Al$_{3}$Pt$_{2}$ [P$\bar{3}$m1, No. 164], shear strain of +2.25% between the [0001] and [1$\bar{1}$00] directions / rev-vdW-DF2 / density of states within about 0.2 eV of the Fermi level: 0.174 states/eV per atom
GeSi6C [R3m], +1.6% uniaxial strain along [1-100] / r2SCAN+SOC / density of states within about 0.2 eV of the Fermi level: 0.036 states/eV per atom
L12 Ni3Sn [Pm-3m] / revTPSS / density of states within about 0.2 eV of the Fermi level: 0.672 states/eV per atom / mean Fermi velocity: 1.526 10⁵ m/s
AgMgSr, slab cut parallel to the (100) plane, approximately 9 Å thick, indexed in the ordered unit cell, with Hg on the outermost Ag sites / SCAN+rVV10 (remark: doubtful) / density of states within about 0.2 eV of the Fermi level: 0.772 states/eV per atom
Ni2AgSn2 [P3m1] / LDA / density of states within about 0.2 eV of the Fermi level: 0.365 states/eV per atom
PbCoFeCr [F$\bar{4}$3m, No. 216] / PBEsol+SOC / density of states within about 0.2 eV of the Fermi level: 0.946 states/eV per atom / largest spin moment on one atom: 2.381 μB / largest orbital moment on one atom, in size: 0.057 μB
Pd$_{2}$Ti(001) surface [I4/mmm, No. 139], d$_{slab}$ = 17.2 Å / PBEsol / density of states within about 0.2 eV of the Fermi level: 0.855 states/eV per atom
La3PdGe3 [Imm2], (100) surface, 10.6 Å film / BEEF-vdW / density of states within about 0.2 eV of the Fermi level: 0.745 states/eV per atom
AlAg$_{4}$Ti [Cmmm, No. 65] / optB86b-vdW / density of states within about 0.2 eV of the Fermi level: 0.409 states/eV per atom
MoTiS$_{3}$Se [Cm, No. 8], constrained to the TiZrS$_{3}$Se lattice / optB86b-vdW / density of states within about 0.2 eV of the Fermi level: 0.622 states/eV per atom / spin polarisation near the Fermi level: 33.16 % / largest spin moment on one atom: 1.352 μB
platinum (Pt) [R$\bar{3}$m, No. 166] / PBEsol / density of states within about 0.2 eV of the Fermi level: 1.821 states/eV per atom / mean Fermi velocity: 3.547 10⁵ m/s / energy relative to the fcc structure: 40.42 meV/atom
TiSnSSe3 [Cm], +2% biaxial strain in the (100) plane, other dimensions held / r2SCAN / density of states within about 0.2 eV of the Fermi level: 0.239 states/eV per atom
Ba4Hg [I4/m] / r2SCAN / density of states within about 0.2 eV of the Fermi level: 1.113 states/eV per atom
CuCaO$_{2}$ [P4/mmm, No. 123], shear strain of +3.6% between the [001] and [100] directions / WC / density of states within about 0.2 eV of the Fermi level: 0.176 states/eV per atom / mean Fermi velocity: 6.686 10⁵ m/s / energy relative to the unstrained cell: 1.845 meV/atom / shear stress: 1.417 GPa
SnRh$_{3}$ [Pm$\bar{3}$m, No. 221] / SCAN+rVV10 / density of states within about 0.2 eV of the Fermi level: 0.941 states/eV per atom / mean Fermi velocity: 3.439 10⁵ m/s
Ni$_{3}$CoGe$_{2}$Si$_{2}$ [Amm2, No. 38] / LDA / density of states within about 0.2 eV of the Fermi level: 0.217 states/eV per atom
NbTi$_{2}$Te$_{4}$ [C2/m, No. 12], +2.25% (001) biaxial strain / AM05 / density of states within about 0.2 eV of the Fermi level: 0.998 states/eV per atom / largest spin moment on one atom: 0.001 μB
Cu$_{3}$Pd$_{3}$PtFe [Pmm2, No. 25] / r2SCAN / density of states within about 0.2 eV of the Fermi level: 0.438 states/eV per atom / spin polarisation near the Fermi level: -16.77 % / largest spin moment on one atom: 3.408 μB
Nb$_{5}$Ta$_{3}$ [R32, No. 155] / r2SCAN / density of states within about 0.2 eV of the Fermi level: 1.120 states/eV per atom
SnCu$_{3}$ [P6$_{3}$/mmc, No. 194], +2% (0001) biaxial strain / r2SCAN+SOC / density of states within about 0.2 eV of the Fermi level: 0.277 states/eV per atom / mean in-plane stress, positive in tension: 3.076 GPa
SnCuHf [P4/nmm, No. 129] / AM05 / density of states within about 0.2 eV of the Fermi level: 0.398 states/eV per atom
InWOCl$_{4}$ [C2/m, No. 12], constrained to the WInOBr$_{4}$ lattice / rev-vdW-DF2 (remark: doubtful: the average over energy may be far from the value at the Fermi level itself, and can even change the other way) / density of states within about 0.2 eV of the Fermi level: 0.849 states/eV per atom
Nb$_{2}$ScSi$_{2}$ [P4/mbm, No. 127] / HSE12s / density of states within about 0.2 eV of the Fermi level: 0.305 states/eV per atom
Ag$_{2}$InAu$_{2}$Sb [P$\bar{4}$m2, No. 115] / HISS / density of states within about 0.2 eV of the Fermi level: 0.265 states/eV per atom
PtMg$_{4}$Si$_{2}$(11$\bar{2}$0) surface [R$\bar{3}$m, No. 166], d$_{slab}$ = 8.8 Å / r2SCAN+SOC / density of states within about 0.2 eV of the Fermi level: 0.425 states/eV per atom
InAu [I4$_{1}$/amd, No. 141] / r2SCAN+D3(BJ)-ATM / density of states within about 0.2 eV of the Fermi level: 0.366 states/eV per atom / mean Fermi velocity: 11.25 10⁵ m/s
Zn$_{2}$AuLaSi [Imm2, No. 44] / BEEF-vdW / density of states within about 0.2 eV of the Fermi level: 0.365 states/eV per atom
NiV [P4/mmm, No. 123] / v2-sregTM / density of states within about 0.2 eV of the Fermi level: 0.912 states/eV per atom / mean Fermi velocity: 3.650 10⁵ m/s
BaSrPt [P3m1], (11-20) surface, 11.0 Å film / HSE06 / density of states within about 0.2 eV of the Fermi level: 0.357 states/eV per atom
SnAu$_{3}$Pd$_{4}$(100) surface [I4/mmm, No. 139], d$_{slab}$ = 10.4 Å / rev-vdW-DF2 / density of states within about 0.2 eV of the Fermi level: 0.347 states/eV per atom
Zr2MgN [Cmcm] / PBEsol / density of states within about 0.2 eV of the Fermi level: 0.545 states/eV per atom / shear modulus (Hill average): 66.28 GPa / Young's modulus (Hill average): 164.8 GPa / Poisson's ratio (Hill average): 0.243 / longitudinal speed of sound in a polycrystal: 6.044 km/s / transverse speed of sound in a polycrystal: 3.521 km/s
Sn$_{2}$Rh [Fm$\bar{3}$m, No. 225] / WC / density of states within about 0.2 eV of the Fermi level: 0.396 states/eV per atom / mean Fermi velocity: 8.291 10⁵ m/s